First-principles data

r²SCAN predicts that orthorhombic Rh$_2$Ni$_7$ in Fmmm has a ΔE$_f$ of 0.0 eV/atom.

r2SCAN+rVV10 gives orthorhombic Hg$_2$Cd$_3$TeSe$_4$ in Imm2 a ΔE$_f$ of -0.5 eV/atom.

SevenNet-0 (machine-learned potential) predicts that monoclinic Lu$_2$S$_2$O$_6$ClF in Pm has a ΔE$_f$ of -2.4 eV/atom.

MACE-MPA-0 (machine-learned potential) gives rhombohedral Y$_6$IrSe$_{12}$ in R$\bar{3}$ a ΔE$_f$ of -1.4 eV/atom.

r²SCAN gives orthorhombic Nb$_{12}$AuAl$_3$ in Pmmm a ΔE$_f$ of -0.2 eV/atom.

LAK predicts that zero-dimensional perovskite Cs4PbBr6 in R-3c has a ΔE$_f$ of -1.8 eV/atom.

GGA-PBEsol gives tetragonal Sr$_2$AlTaO$_6$ in P4/mmm a ΔE$_f$ of -3.1 eV/atom.

r²SCAN predicts that cubic Ni$_2$Au in Fd$\bar{3}$m has a ΔE$_f$ of 0.1 eV/atom.

r2SCAN+rVV10 gives K2Ni(C4O2S2)2·2H2O in P21/c a ΔE$_f$ of -0.6 eV/atom.

HSE predicts that CsAs3O8 in P-3 has a ΔE$_f$ of -1.3 eV/atom.

rev-vdW-DF2 predicts that CrFeSe2F2 in Pm has a ΔE$_f$ of -1.1 eV/atom.

r²SCAN predicts that triclinic Cu$_{13}$As$_2$ in P$\bar{1}$ has a ΔE$_f$ of 0.0 eV/atom.